Ta4PtC2 (Cmcm) | r²SCAN | EFG V_zz (C) -0.30 ×10²¹ V/m²
glassy Zn24.2Ga10.3In10.3O55.2 | r²SCAN+rVV10 (remark: a learned potential made the glass; this method failed its lab check; its conductivities tend to be low) | Allen-Feldman thermal conductivity at 300 K 0.750 W/mK | thermal diffusivity κ/(ρc) at 300 K 0.290 mm²/s
PtC10N2H8Cl4 (tetrachloro(2,2'-bipyridine)platinum(IV)) (P-1) | r²SCAN | r2SCAN E_g w/o SOC 2.47 eV
CaAl4 (I4/mmm), (110) face | r²SCAN | work function φ 3.92 eV
double perovskite MgLa2GeO6, Ta-on-La substitution (Ta(La)), 1 in 6 | r²SCAN | mean distance between the dopant and its 3 nearest neighbours 1.842 angstrom | relative change in volume per atom 5.670 %
Sc2AgAu4Al (R-3m) | r²SCAN | real part of the dielectric function at 633 nm -9.3 | absorptive part ε_2 of the complex permittivity for 633 nm light 7.2
TlMnInBr6 (P-31c) | r²SCAN+U+rVV10 | calculated E_gap 2.47 eV
Th2Au (I4/mcm) | r²SCAN | Th 6d partial density of states at the Fermi level per eV per Th atom 1.04 | Th 5f partial density of states at the Fermi level per eV per Th atom 0.38 | Au 5d partial density of states at the Fermi level per eV per Au atom 0.11
Sr3Mg2In (P-3m1) | r²SCAN | mean ε2 over 800–2500 nm (interband only, no Drude term) 21
Co5Ni4Pt4 (I4/m) | r²SCAN | net magnetization 1.11 μB per atom
C3H3N5O4 (P21/c) | r²SCAN+rVV10 | shortest C–H distance 1.08 angstrom | shortest O–N distance 1.22 angstrom | shortest C–N distance 1.32 angstrom | nearest-neighbour N–N distance 1.34 angstrom
RbCoPaS3 (Cmcm) | r²SCAN | intraband plasma frequency 0.70 eV | rms band velocity at the Fermi level 1.42 ×10⁵ m/s | resistivity–mean free path product (ρλ) 160 ×10⁻¹⁶ Ω m² | lowest plasma frequency ω_p 0.18 eV | maximum Drude plasma frequency 1.09 eV | product of resistivity and electron mean free path along the most favourable axis 71.8 ×10⁻¹⁶ Ω m²
MnTiN (P4/mmm), double counting: following, bands: r2scan, kelvin: 600 | r²SCAN+DMFT at 600 K | magnetic-ion PDOS normalized to the total DOS at the poorer DMFT gap edge (0 when the gap is absent or determined by a wide band) 0.00 %
Si(100)/Nb2AlC interface | r²SCAN with HSE06 band edges (remark: this method failed its lab check) | n-type barrier height 0.38 eV | p-type barrier height 0.74 eV
SbB3O6 (C2), conduction electrons | HSE06 + SOC | S at carrier concentration 1e+18 cm⁻³ and T = 600 K -577 μV K⁻¹ | S at carrier concentration 1e+19 cm⁻³ and T = 600 K -380 μV K⁻¹ | S at carrier concentration 1e+20 cm⁻³ and T = 600 K -192 μV K⁻¹ | S at carrier concentration 1e+21 cm⁻³ and T = 600 K -64 μV K⁻¹
CdZnTe2(001)/Ni2Ga3 interface | r²SCAN with HSE06 band edges (remark: this method failed its lab check) | n-type barrier height 0.64 eV | p-type barrier height 0.84 eV